Ga3 Rh1 Y3 (C2/m) by r²SCAN → unit cell volume 614.0 Å³, number of atoms in the cell 28, volume per atom 21.93 Å³
Co6 Ir1 Mo1 (P4/mmm) by r²SCAN (remark: doubtful) → unit cell volume (Z = 1) 94.34 Å³, volume per atom 11.79 Å³
Cu3 Ni1 Y4 (P4/mmm) by r2SCAN+rVV10 → unit cell volume (Z = 1) 160.7 Å³
Al1 Cu2 In1 S4 (I-4) by r²SCAN → unit cell volume 315.8 Å³, number of atoms in the cell 16, volume per atom 19.74 Å³
CH3F2NOS (P-1) by HSE06+D3 → unit cell volume 206.3 Å³, number of atoms in the cell 18
Mo1 Ta5 Te4 (Cmmm) by r2SCAN+rVV10 → unit cell volume (20 atoms) 442.2 Å³
As1 Na1 O5 Zr1 (C2/c) by r2SCAN0+SOC → unit cell volume 429.1 Å³, number of formula units Z 4
Br2 F4 Pb1 Sn2 (Fmm2) by vdW-DF-cx → unit cell volume 751.7 Å³, number of formula units Z 4
Pd1 S2 Ti1 (R-3m) by HSE → unit cell volume (hexagonal axes, 12 atoms) 218.6 Å³, volume per atom 18.22 Å³
As4 Fe1 (C2/m) by optPBE-vdW → unit cell volume 190.3 Å³, number of formula units Z 2
C1 Sc2 Sn1 Zn1 (P4/mmm) by MACE-MPA-0 (machine-learned potential) → unit cell volume 85.18 Å³, number of formula units Z 1
Cs3FeI4F (Cm) by r2SCAN+U → unit cell volume (18 atoms) 809.3 Å³, volume per atom 44.96 Å³